Computed values

Ba3Ca2Au2 [C2/m] by r2SCAN → K0 17 GPa
ScNi2In2 [P-3m1] by r2SCAN → electric field gradient Vzz at Sc 6.59 ×10²¹ V/m², quadrupole asymmetry parameter for scandium 0.00, magnitude of e²qQ/h at the Sc site 35.1 MHz, highest pure quadrupole resonance frequency of scandium 7.51 MHz, electric field gradient Vzz at In -12.2 ×10²¹ V/m², quadrupole asymmetry parameter for indium 0.00
VPt5P [P4/mmm] by r2SCAN → ε2 at 0.5 eV excluding the intraband (Drude) term 31, ε2 at 0.75 eV excluding the intraband (Drude) term 23, ε2 at 1 eV excluding the intraband (Drude) term 25, ε2 at 1.25 eV excluding the intraband (Drude) term 30, ε2 at 1.5 eV excluding the intraband (Drude) term 34, ε2 at 2 eV excluding the intraband (Drude) term 31
Y2NiRhAl4 [Amm2] by r2SCAN → K0 97 GPa
hafnium trisulfide (HfS3) [P21/m], Cl dopant on a S site, crystallographic site 2e at (0.74, 0.25, 0.45), synthesis conditions most favoring the defect by r2SCAN+rVV10 with HSE06 band edges (remark: further charges may be stable) → E_form at the VBM (q = +1) -0.24 eV, E_form at the VBM (q = 0) 1.63 eV
NdAlO3 (11-20)/ferroelectric orthorhombic ZrO2 (110) by r2SCAN+rVV10 with HSE06 band edges (remark: 4f levels left out) → band offset VBM(NdAlO3) − VBM(ZrO2) 0.91 eV, band offset CBM(NdAlO3) − CBM(ZrO2) 1.09 eV
MnTaSe4 [P2/m] by HSE06 → computed single-spin-channel band gap 0.34 eV
CaAl2TeO6 [C2/c] by r2SCAN → shortest Al–O bond length 1.74 angstrom, shortest Te–O bond length 1.94 angstrom, shortest Ca–O bond length 2.24 angstrom
AuSn2As3 [Cc], holes by r2SCAN + spin-orbit coupling (remark: The undoped crystal's own electrons and holes change the coefficient by 10 μV/K or more up to 10²⁰ per cm³ at 300 K, up to 10²⁰ at 600 K and up to 10²¹ at 900 K, and the second set's often at heavier doping and lower temperature too. Those values, of which some even have their sign reversed, hang on the overlap, and on giving electrons and holes the same relaxation time. r2SCAN can close a real gap. HSE06 gives these bands no gap) → peak relaxation-time-normalized power factor at room temperature 4.8 ×10¹⁰ W/(m K² s), peak relaxation-time-normalized power factor at 600 K 15 ×10¹⁰ W/(m K² s), peak relaxation-time-normalized power factor at 900 K 20 ×10¹⁰ W/(m K² s)
LaHfTaO6 [P-31c], free holes by r2SCAN + spin-orbit coupling → Seebeck coefficient α for a doping density of 1e+18/cm³ at 600 K 775 uV/K, Seebeck coefficient α for a doping density of 1e+19/cm³ at 600 K 577 uV/K, Seebeck coefficient α for a doping density of 1e+20/cm³ at 600 K 379 uV/K, Seebeck coefficient α for a doping density of 1e+21/cm³ at 600 K 185 uV/K
Li3Sb (111) covered by Zr (0001) by r2SCAN+rVV10 (remark: this method failed a lab check: work of separation) → ideal work of separation (W_sep) 1.50 J m-2
Sr9Cr5O18 [Cmc21] by r2SCAN+U → C11 217 GPa, C12 67.8 GPa, C13 69.8 GPa, C22 214 GPa, C23 69.2 GPa, C33 212 GPa